Calculated properties

We ran MACE-MPA-0 (machine-learned potential) on orthorhombic Ta5Pt (Cmmm, orthorhombic) and found that its volume of the unit cell is 213.3 Å³ and its number of formula units Z is 2.